{"formula": "orthorhombic SrCaSn2O6", "sg": "Pmn21, orthorhombic", "xc": "r2SCAN meta-GGA", "cell volume [Å³]": 256.8, "number of atoms in the cell": 20, "volume per atom [Å³]": 12.84}
{"formula": "orthorhombic Ga2Al2AsP3", "sg": "Fmm2, orthorhombic", "xc": "PBE+D3(BJ)", "unit cell volume [Å³]": 674.9, "number of atoms in the cell": 32, "volume per atom [Å³]": 21.09}
{"formula": "monoclinic ZrW2MoSe5S3", "sg": "Pm, monoclinic", "xc": "GFN1-xTB (tight binding)", "remark": "doubtful: it relaxed to a cell whose proportions differ from the given one's by over 8%", "cell volume V (Z = 1) [Å³]": 233.8}
{"formula": "hcp Rb", "sg": "P63/mmc, hexagonal", "xc": "DFT (PBEsol)", "cell volume [Å³]": 173.2, "number of atoms in the cell": 2}
{"formula": "rhombohedral ZnSnO3", "sg": "R32, rhombohedral", "xc": "PET-OMAD-S (machine-learned potential)", "cell volume V (hexagonal axes) [Å³]": 341.9, "number of formula units Z": 6}
{"formula": "Cd3Zn5Se4Te4", "sg": "R3m", "xc": "Stillinger-Weber (force field)", "unit cell volume (hexagonal axes, 48 atoms) [Å³]": 1308, "volume per atom [Å³]": 27.24}
{"formula": "rhombohedral Co3PdSi4", "sg": "R3, rhombohedral", "xc": "PET-OMat-S (machine-learned potential)", "cell volume V (hexagonal axes) [Å³]": 280.5, "number of atoms in the cell": 24, "volume per atom [Å³]": 11.69}
{"formula": "α-cristobalite GeO2", "sg": "P41212, tetragonal", "xc": "r2SCAN meta-GGA", "remark": "doubtful: two programs disagree under PBEsol", "cell volume [Å³]": 176.6, "number of atoms in the cell": 12, "volume per atom [Å³]": 14.72}
{"formula": "tetragonal LuBiO4", "sg": "I41/amd, tetragonal", "xc": "r2SCAN meta-GGA", "volume of the unit cell (Z = 4) [Å³]": 360.6, "volume per atom [Å³]": 15.02}
{"formula": "monoclinic Ga7BP8", "sg": "Pm, monoclinic", "xc": "r2SCAN meta-GGA", "unit cell volume (16 atoms) [Å³]": 303.8}
{"formula": "cubic Ba6SnPbO2", "sg": "Fm-3m, cubic", "xc": "SevenNet-0 (machine-learned potential)", "cell volume V [Å³]": 1359, "number of formula units Z": 4}
{"formula": "tetragonal Cs2MgH4", "sg": "I4/mmm, tetragonal", "xc": "WC", "unit cell volume [Å³]": 261.1, "number of atoms in the cell": 14}
{"formula": "tetragonal Pd2Ag2Zn", "sg": "I4/mmm, tetragonal", "xc": "PET-OMAD-S (machine-learned potential)", "volume of the conventional unit cell (10 atoms) [Å³]": 150.2}
{"formula": "KAuH3", "sg": "I4/mmm", "xc": "DFT (PBEsol)", "volume of the unit cell (Z = 4) [Å³]": 268.7}
{"formula": "tetragonal Tb2FeCoC2", "sg": "P42/mcm, tetragonal", "xc": "r2SCAN meta-GGA", "cell volume [Å³]": 188.2, "number of atoms in the cell": 12}
{"formula": "monoclinic Sc5InN6", "sg": "C2/m, monoclinic", "xc": "SevenNet-l3i5 (machine-learned potential)", "volume of the unit cell (24 atoms) [Å³]": 282.6, "volume per atom [Å³]": 11.77}
{"formula": "InGa2", "sg": "R-3m", "xc": "r2SCAN+SOC", "volume of the conventional unit cell (hexagonal axes, Z = 3) [Å³]": 205.9}
{"formula": "VFeZn2", "sg": "I4/mmm", "xc": "r2SCAN meta-GGA", "unit cell volume (Z = 4) [Å³]": 210.7, "volume per atom [Å³]": 13.17}
{"formula": "tetragonal Li2SrSiO4", "sg": "I-42m, tetragonal", "xc": "MS2", "unit cell volume [Å³]": 177.5, "number of formula units Z": 2, "volume per atom [Å³]": 11.10}
{"formula": "tetragonal CaPt4Sb2", "sg": "P42/mnm, tetragonal", "xc": "r2SCAN meta-GGA", "unit-cell volume [Å³]": 274.8, "number of formula units Z": 2, "volume per atom [Å³]": 19.63}
{"formula": "tetragonal Sc2InGaN4", "sg": "P4mm, tetragonal", "xc": "DFT (PBEsol)", "unit cell volume [Å³]": 89.57, "number of formula units Z": 1, "volume per atom [Å³]": 11.20}
{"formula": "orthorhombic NaLi3SiS4", "sg": "Aea2, orthorhombic", "xc": "r2SCANh", "conventional cell volume (36 atoms) [Å³]": 746.3}
{"formula": "Sc2GeSe4", "sg": "C2/m", "xc": "MACE-MPA-0 (machine-learned potential)", "volume of the conventional unit cell [Å³]": 345.2, "number of formula units Z": 2}
{"formula": "tetragonal Mg3AuIn2", "sg": "P4/mmm, tetragonal", "xc": "MACE-MPA-0 (machine-learned potential)", "unit cell volume (Z = 1) [Å³]": 129.7, "volume per atom [Å³]": 21.62}